Calculated properties

CuIn2MnS4 (space group Pmm2, no. 25) by DFT (LDA) -> density of states within about 0.4 eV of the Fermi energy 0.421 states/eV per atom, spin polarization near the Fermi level -72.64 %, largest on-site spin moment 3.838 μ_B